[r2SCAN+U] monoclinic NaAgFeF6 in #5 (remark: the magnetic order is undecided): magnetic moment = 0.00 μB per atom
[PBEsol] rhombohedral W3Nb2 in #166: lowest ω_opt(Γ) (< 0 if imaginary) = 153.3 1/cm, phonon contribution to the basal-plane electrical resistivity at 300 K = 4.806 μΩ-cm, phonon-limited resistivity along the c axis at 300 K = 5.126 μΩ-cm, electron-phonon coupling constant λ = 0.221, electron mean free path (EMFP) at 300 K = 19.68 nm
[a learned potential, at 300 K with vibrations, on a structure that the potential relaxed and DFT didn't] cubic NaZr3N4 in #221: mean atomic volume at T = 300 K from a machine-learned force field with lattice vibrations = 11.83 A^3/atom
[r2SCAN, of the electrons alone, at long wavelengths] monoclinic NH4Na2I3 in #8: linear birefringence = 0.009, refraction index = 1.754
[r2SCAN] cubic Cd4Al6O12Se in #217: formation energy per atom = -2.56 eV/atom
[r2SCAN] cubic CrBe2 in #227: calculated energy gap = 0.76 eV
[optB86b-vdW] trigonal TeSe in #152: formation energy per atom = -0.02 eV/atom
[r2SCAN] Sc3Ni9In4 in Pm-3m: bulk modulus K = 138 GPa
[GW (G₀W₀@PBE)] Nowotny–Juza lithium zinc arsenide: calculated energy gap = 1.42 eV [measured: band gap = 1.5 eV (direct)]
[r2SCAN] tetragonal CeIrGe in #109: formation energy per atom = -0.89 eV/atom
[PBEsol] AuGa, film, in (001) orientation,, ca. 9 Å thick: work function φ = 4.30 eV
[PET-MAD-S 1.6 (machine-learned potential)] MgTe3 in P-421m, -1% biaxial strain in the (001) plane: lowest ω_opt(Γ) (< 0 if imaginary) = 19.93 1/cm
[r2SCAN+rVV10] orthorhombic scandium(III) telluride (Sc2Te3) in #71: magnetic moment = 0.00 μB per atom
[EAM (force field)] L10 PdPt: V/N = 14.7 A^3/atom
[r2SCAN] hexagonal SrIr2In3 in #191: formation energy per atom = -0.27 eV/atom
[r2SCAN] trigonal KY2FeS5 in #156: V/N = 23.6 A^3/atom
[r2SCAN+rVV10] tetragonal Mg2BeN2 in #139: magnetic moment = 0.00 μB per atom
[r2SCAN+rVV10] orthorhombic KHBr2 in #62: ρ_calc = 2.96 g/cm³, energy above the convex hull of competing phases = 26 meV atom⁻¹, E_coh = 2.68 eV/atom
[PBEsol] HZO (HfZrO4) in #59, (010) face, d_slab = 5.4 Å: surface electron affinity = 2.19 eV
[HSE06] TcF4 in Fdd2: calculated Eg (direct) = 3.96 eV
[PET-OMAD-S+D3(BJ) (machine-learned potential)] 3R-MoSSe in R3m, sheet, 2 layers: cleavage energy = 0.93 J/m^2
[PBEsol, harmonic] RaBa3Ta2O9 in P-3m1: minimum PBEsol ω_opt at Γ (< 0 if imaginary) = -115 1/cm, PBEsol maximum zone-center phonon frequency without the nonanalytic term = 811 1/cm, lowest phonon frequency at cell-doubling q-points (PBEsol, negative if imaginary) = -113 1/cm, GGA-PBEsol frequency of the leading phonon instability (negative, 0 if absent) = -115 1/cm, maximum phonon frequency (PBEsol) = 820 1/cm
[RPBE] GeC in R-3m, +2.4% uniaxial strain along [0001]: effective mass of electrons = 0.30 mₑ
[r2SCAN] rhombohedral Hg6(PF6)Te4F3 in #148: V/N = 27.9 A^3/atom